Simulation summary

ordered AlP₀.₅Sb₀.₅ (Pmn2₁, orthorhombic); PET-OMAD-S (machine-learned potential); unit cell volume: 194.5 Å³; number of atoms in the cell: 8